Computed values

Task: estimate the HSE06 result for a boron–beryllium defect pair (B_C–Be_Si) in 4H-silicon carbide (remark: B_C–Be_Si(+2) can rearrange into a lower defect; B_C–Be_Si(+2) has rearranged away from the named sites; B_C–Be_Si can rearrange into a lower defect).
Answer: metastable transition level ε(2+/+) measured from the VBM 1.00 eV and metastable transition level ε(2+/+) measured down from the CBM 2.14 eV

Q: What does r²SCAN give for Ge on Zr's site next to Nb on Zr's site in monoclinic ZrO2 [P21/c]?
A: The metastable transition level ε(+/0) measured from the VBM is 3.13 eV and the metastable transition level ε(0/−) measured from the VBM is 2.68 eV.